Formula & Symmetry & Theory & Remark & Energy of mixing ΔE$_{mix}$ (reference states: SnTe and BaTe, both in space group Fm-3m) [meV per atom] \\
\hline
BaSn$_3$Te$_4$ & Pm-3m, No. 221 & HSE & doubtful: it includes the strain energy of another functional's geometry & 97.54 \\